BaInRh in Pnma | DFT (r2SCAN) | unit cell volume (Z = 4): 309.7 Å³
Na2PS4Tl in I-42m | optPBE-vdW | volume of the conventional unit cell: 408.4 Å³ | number of formula units Z: 2 | volume per atom: 25.52 Å³
AlCoSi in P21/m | HSE03 | volume of the unit cell (Z = 2): 79.59 Å³
In2PbF4 in I4/mmm | rVV10 | conventional cell volume: 276.8 Å³ | number of atoms in the cell: 14
MgNiPdSi2Sr in Cm | DFT (PBEsol) | unit-cell volume (12 atoms): 217.8 Å³
NiTi in P-3 | MEAM (force field) | conventional cell volume (Z = 9): 242.9 Å³
O4TiV in Pc | PET-OMat-S (machine-learned potential) | unit-cell volume (Z = 2): 126.6 Å³
scheelite SrWO4 in I41/a | vdW-DF | unit cell volume (Z = 4): 380.2 Å³ | volume per atom: 15.84 Å³
In2Te3 in I41md | DFT (LDA) | unit cell volume (20 atoms): 783.7 Å³ | volume per atom: 39.18 Å³
YHf3N4 in P63/mmc | BEEF-vdW | conventional cell volume: 197.7 Å³ | number of atoms in the cell: 16
As8Mg9Sr3 in P-3m1 | DFT (r2SCAN) | conventional cell volume: 483.6 Å³ | number of atoms in the cell: 20
RbCd4As3 in R-3m | r²SCAN+rVV10 | volume of the unit cell (hexagonal axes): 641.8 Å³ | number of atoms in the cell: 24
Cr2B in I4/mcm | hybrid DFT (HSE06) | cell volume V: 108.6 Å³ | number of formula units Z: 4 | volume per atom: 9.048 Å³
SnCP2H5I3 in Amm2 | PET-OMAD-S (machine-learned potential) (remark: doubtful: it relaxed to a cell whose proportions differ from the given one's by over 8%) | volume of the unit cell: 545.3 Å³ | number of formula units Z: 2
Na4O4V in I-4 | PET-OMat-S (machine-learned potential) | unit cell volume: 324.3 Å³ | number of atoms in the cell: 18 | volume per atom: 18.02 Å³
FLu2NSe in C2/m | PET-MAD-S 1.6 (machine-learned potential) | volume of the unit cell: 348.2 Å³ | number of atoms in the cell: 20
Ag3Pd3Sn2 in P-6m2 | DFT (r2SCAN) | unit cell volume: 137.8 Å³ | number of formula units Z: 1
ClMg2P in P-6m2 | MACE-MPA-0 (machine-learned potential) | unit cell volume: 91.29 Å³ | number of formula units Z: 1 | volume per atom: 22.82 Å³
AgAlS2 in C2/c | hybrid DFT (HSE06) (remark: doubtful: it relaxed to a cell whose proportions differ from the given one's by over 8%) | unit cell volume (16 atoms): 370.8 Å³
HfTiGeSi3 in C2 | DFT (PBEsol) | unit cell volume (12 atoms): 182.8 Å³
HfS3SnTe in Pm | PBE+D3(BJ) | unit cell volume: 150.0 Å³ | number of formula units Z: 1
MoO8WY2 in C2 | MACE-MPA-0 (machine-learned potential) | unit cell volume: 307.4 Å³ | number of formula units Z: 2
Ta3V in P4/mmm | DFT (PBEsol) | cell volume: 66.37 Å³ | number of formula units Z: 1 | volume per atom: 16.59 Å³
CsTlCo2Cl6 in C2/c | r²SCAN+U+rVV10 | unit cell volume: 1160 Å³ | number of atoms in the cell: 40 | volume per atom: 29.01 Å³
CGe11 in C2 | PET-MAD-S 1.6 (machine-learned potential) | volume of the conventional unit cell: 460.2 Å³ | number of atoms in the cell: 24
BaIrO4Sr in I4mm | MACE-MPA-0 (machine-learned potential) | conventional cell volume: 211.6 Å³ | number of formula units Z: 2 | volume per atom: 15.11 Å³
O4Sc2Zn in R3m | rigid-ion Morse (force field) | volume of the conventional unit cell (hexagonal axes): 260.3 Å³ | number of atoms in the cell: 21
W3Mo5 in P4/mmm | DFT (PBEsol) | unit-cell volume: 123.6 Å³ | number of formula units Z: 1 | volume per atom: 15.45 Å³
AlAs2Ga2P in Imm2 | GFN1-xTB (tight binding) | unit-cell volume (Z = 2): 272.8 Å³
cubic Br6K2Se | PET-MAD-S 1.6 (machine-learned potential) | cell volume V: 1156 Å³ | number of atoms in the cell: 36
orthorhombic GeS in Pnma | r²SCAN+rVV10 | unit cell volume (Z = 4): 168.6 Å³
CdMg2Te3 in Cc | r²SCAN+rVV10 | conventional cell volume (Z = 4): 810.5 Å³